DFT results

At the DFT (r2SCAN) level, AlPt<sub>2</sub>Ta (P4/mmm, no. 123) shows a magnitude of the Al quadrupole coupling constant of 0.344 MHz and a highest NQR transition frequency for Al of 0.103 MHz.
At the r²SCAN+rVV10 level, KNa2BiCl6 (R3) shows a magnitude of the Bi quadrupole coupling constant of 26.0 MHz and a highest NQR transition frequency for Bi of 4.33 MHz.
At the DFT (r2SCAN) level, Ba2ScPd4Sb3 (P-4m2) shows a magnitude of the Sc quadrupole coupling constant of 18.9 MHz and a highest NQR transition frequency for Sc of 4.06 MHz.
At the DFT (r2SCAN) level, fluoborite (BF<sub>3</sub>Mg<sub>3</sub>O<sub>3</sub>) shows a magnitude of the B quadrupole coupling constant of 2.79 MHz, a highest NQR transition frequency for B of 1.40 MHz, a V<sub>zz</sub>(O) of -6.36 ×10²¹ V/m², a quadrupole asymmetry parameter for oxygen of 0.91, a magnitude of the O quadrupole coupling constant of 3.94 MHz and a highest NQR transition frequency for O of 1.06 MHz.
At the r²SCAN+U level, Ba<sub>2</sub>CoNpO<sub>6</sub> (Fm-3m, no. 225) shows a magnitude of the Co quadrupole coupling constant of 100 MHz, a highest NQR transition frequency for Co of 21.5 MHz, a V<sub>zz</sub>(O) of 3.80 ×10²¹ V/m², a quadrupole asymmetry parameter for oxygen of 0.08, a magnitude of the O quadrupole coupling constant of 2.35 MHz and a highest NQR transition frequency for O of 0.705 MHz.
According to DFT (r2SCAN), GaInSr<sub>3</sub> (C2/m, no. 12) has a magnitude of the Ga quadrupole coupling constant of 7.16 MHz and a highest NQR transition frequency for Ga of 3.69 MHz.
At the r²SCAN+U level, Cl<sub>2</sub>Co<sub>2</sub>F<sub>5</sub>K<sub>3</sub> (Imm2, no. 44) shows a magnitude of the Cl quadrupole coupling constant of 14.8 MHz and a highest NQR transition frequency for Cl of 7.41 MHz.
At the DFT (r2SCAN) level, BaCa<sub>2</sub>O<sub>7</sub>Ti<sub>2</sub> (I4/mmm, no. 139) shows a magnitude of the Ca quadrupole coupling constant of 3.80 MHz, a highest NQR transition frequency for Ca of 0.814 MHz, a V<sub>zz</sub>(Ti) of -0.38 ×10²¹ V/m², a quadrupole asymmetry parameter for titanium of 0.00, a magnitude of the Ti quadrupole coupling constant of 2.25 MHz and a highest NQR transition frequency for Ti of 0.482 MHz.
According to r²SCAN+U, SrMnB2O5 (Pbca) has a magnitude of the Mn quadrupole coupling constant of 15.6 MHz and a highest NQR transition frequency for Mn of 4.42 MHz.
At the DFT (r2SCAN) level, HfIn<sub>2</sub>Nb (P4/mmm, no. 123) shows a magnitude of the Nb quadrupole coupling constant of 42.4 MHz, a highest NQR transition frequency for Nb of 7.07 MHz, a V<sub>zz</sub>(In) of -13.6 ×10²¹ V/m², a quadrupole asymmetry parameter for indium of 0.09, a magnitude of the In quadrupole coupling constant of 254 MHz and a highest NQR transition frequency for In of 42.2 MHz.
According to r²SCAN+rVV10, Br<sub>4</sub>MgNa<sub>2</sub> (Cmmm, no. 65) has a magnitude of the Mg quadrupole coupling constant of 1.32 MHz and a highest NQR transition frequency for Mg of 0.368 MHz.
According to r²SCAN+U, LiO<sub>12</sub>Pu<sub>3</sub>Rb<sub>4</sub> (I4/m, no. 87) has a magnitude of the Li quadrupole coupling constant of 0.026 MHz and a highest NQR transition frequency for Li of 0.013 MHz.